DFT results

1. FePd3 [I4/mmm, no. 139]: phonons alone in PBEsol, with the spins held in order, at 300 K intrinsic (phonon-limited) resistivity ρ at 300 K 5.40 uOhm cm, electron mean free path due to electron-phonon scattering at 300 K 38.8 nm